DFT results

a learned potential, harmonic, on a structure that the potential relaxed and DFT didn't gives Zr$_5$Sb$_3$Se in P6$_3$/mcm, hexagonal an ω$_{upper}$/ω$_{lower}$ of the lowest phonon gap (MLIP, 1 if none) of 1, a zero-point vibrational energy (ZPVE) from a machine-learning interatomic potential of 28.1 meV/atom and a S$_{vib}$ (298 K, MLIP) of 317.7 J/(mol K).
a learned potential, harmonic, on a structure that the potential relaxed and DFT didn't gives the Sr-Mg-Sn compound SrMg$_5$Sn$_3$ in P4/mmm, tetragonal (element: Sr) an ω$_{upper}$/ω$_{lower}$ of the lowest phonon gap (MLIP, 1 if none) of 1, a zero-point vibrational energy (ZPVE) from a machine-learning interatomic potential of 26.0 meV/atom, a S$_{vib}$ (298 K, MLIP) of 351.9 J/(mol K), a strontium phonon band centre from a machine-learned interatomic potential of 74 1/cm and a MLIP-predicted per-axis RMS thermal displacement of Sr atoms at 298 K of 0.138 Å.
PBEsol predicts that the lithium yttrium selenide LiYSe$_2$ in R$\bar{3}$m, rhombohedral has a heat capacity C$_p$ at 300 K of 97.80 J/(mol K), a S(298.15 K) of 140.20 J/(mol K), a mean long-wavelength refractive index of 2.677 and a linear birefringence (e-ray index minus o-ray index) of -0.243.
PBEsol, quasi-harmonic to first order, at constant pressure predicts that LiTlI2 in I4/mcm has a PBEsol specific heat at constant pressure at 300 K of 105.6 J/(mol K).